| Crystal | Space group | Functional | Result |
|---|---|---|---|
| ZrI4 | C2/c | r2SCAN+rVV10 | elastic constant (C46) 0.1 GPa |
| La5Y3O12 | I212121 | r2SCAN | elastic constant (C11) 180 GPa; elastic constant (C12) 98.4 GPa; elastic constant (C13) 100 GPa; elastic constant (C22) 177 GPa; elastic constant (C23) 99.1 GPa; elastic constant (C33) 184 GPa |
| Zn8NbZr2Hf | R3m | r2SCAN | elastic constant (C11) 230 GPa; elastic constant (C12) 72.2 GPa; elastic constant (C13) 70.6 GPa; elastic constant (C33) 234 GPa; elastic constant (C44) 76.9 GPa; elastic constant (C14) -0.7 GPa |
| Al3InN4 | Cm | r2SCAN | elastic constant (C44) 98.7 GPa; elastic constant (C55) 108 GPa; elastic constant (C66) 96.0 GPa; elastic constant (C15) 20.3 GPa; elastic constant (C25) -9.5 GPa; elastic constant (C35) -6.9 GPa |
| Ta2La3N6 | I4/mmm | r2SCAN | elastic constant (C11) 300 GPa; elastic constant (C12) 145 GPa; elastic constant (C13) 100 GPa; elastic constant (C33) 268 GPa; elastic constant (C44) 77.2 GPa; elastic constant (C66) 133 GPa |
| Y5SiS4 | I4/m | r2SCAN | elastic constant (C16) 24.7 GPa |
| Mg6ScY3 | P21/m | r2SCAN | elastic constant (C46) 15.8 GPa |
| β-GaSe | - | r2SCAN+rVV10 | elastic constant (C11) 104 GPa; elastic constant (C12) 27.3 GPa; elastic constant (C13) 9.4 GPa; elastic constant (C33) 34.5 GPa; elastic constant (C44) 9.0 GPa |
| Bi3GeS6 | Cmc21 | r2SCAN+rVV10 | elastic constant (C11) 75.6 GPa; elastic constant (C12) 44.8 GPa; elastic constant (C13) 49.0 GPa; elastic constant (C22) 74.6 GPa; elastic constant (C23) 36.8 GPa; elastic constant (C33) 68.9 GPa |
| CoSbSe | Pmn21 | r2SCAN | elastic constant (C11) 189 GPa; elastic constant (C12) 80.5 GPa; elastic constant (C13) 43.9 GPa; elastic constant (C22) 196 GPa; elastic constant (C23) 56.4 GPa; elastic constant (C33) 248 GPa |
| La2CoGaO6 | R-3 | r2SCAN+U | elastic constant (C11) 282 GPa; elastic constant (C12) 160 GPa; elastic constant (C13) 131 GPa; elastic constant (C33) 346 GPa; elastic constant (C44) 91.6 GPa; elastic constant (C14) 25.9 GPa |
| Y2FeCoGe2C | Cm | r2SCAN | elastic constant (C11) 212 GPa; elastic constant (C12) 48.3 GPa; elastic constant (C13) 42.7 GPa; elastic constant (C22) 214 GPa; elastic constant (C23) 98.5 GPa; elastic constant (C33) 179 GPa |
| CuZnTi(PO4)3 | R3c | r2SCAN | elastic constant (C11) 248 GPa; elastic constant (C12) 113 GPa; elastic constant (C13) 93.2 GPa; elastic constant (C33) 214 GPa; elastic constant (C44) 44.6 GPa; elastic constant (C14) -2.1 GPa |
| BaAgInSe3 | P21/m | r2SCAN+rVV10 | elastic constant (C11) 47.6 GPa; elastic constant (C12) 27.6 GPa; elastic constant (C13) 34.1 GPa; elastic constant (C22) 81.0 GPa; elastic constant (C23) 37.6 GPa; elastic constant (C33) 87.5 GPa |
| CdGe2O5 | P-1 | r2SCAN | elastic constant (C24) 22.3 GPa; elastic constant (C25) 12.7 GPa; elastic constant (C26) -23.0 GPa; elastic constant (C34) -10.2 GPa; elastic constant (C35) 13.9 GPa; elastic constant (C36) -17.2 GPa |
| TiSc6S8 | Fm-3m | r2SCAN | elastic constant (C11) 227 GPa; elastic constant (C12) 30.5 GPa; elastic constant (C44) 41.6 GPa |
| CaSrSi2 | Pmc21 | r2SCAN | elastic constant (C44) 31.9 GPa; elastic constant (C55) 46.7 GPa; elastic constant (C66) 37.7 GPa |
| Ti3AlMg2S8 | R-3m | r2SCAN | elastic constant (C11) 125 GPa; elastic constant (C12) 57.8 GPa; elastic constant (C13) 52.7 GPa; elastic constant (C33) 151 GPa; elastic constant (C44) 22.4 GPa; elastic constant (C14) 9.6 GPa |
| pyrophanite (TiMnO3) | R-3 | r2SCAN+U | elastic constant (C15) 7.2 GPa |
| FeSn2B2O6 | C2/m | r2SCAN+U+rVV10 | elastic constant (C46) 4.8 GPa |
| Cd2Ge3O8 | C2/m | r2SCAN | elastic constant (C46) -13.1 GPa |
| IrPdGe2 | Pmc21 | r2SCAN | elastic constant (C11) 223 GPa; elastic constant (C12) 123 GPa; elastic constant (C13) 118 GPa; elastic constant (C22) 229 GPa; elastic constant (C23) 109 GPa; elastic constant (C33) 321 GPa |
| Ga3LaCaOS6 | P21 | r2SCAN | elastic constant (C44) 30.8 GPa; elastic constant (C55) 27.5 GPa; elastic constant (C66) 27.8 GPa; elastic constant (C15) 3.5 GPa; elastic constant (C25) 0.9 GPa; elastic constant (C35) 2.1 GPa |
| ZrHf | Pmma | r2SCAN | elastic constant (C11) 185 GPa; elastic constant (C12) 65.2 GPa; elastic constant (C13) 64.2 GPa; elastic constant (C22) 174 GPa; elastic constant (C23) 67.8 GPa; elastic constant (C33) 173 GPa |